According to DFT-r2SCAN, Ta2Ga (space group I4/mcm) has a lattice mismatch strain with the ZnO(0001) substrate at the best simple match of 9.8 %.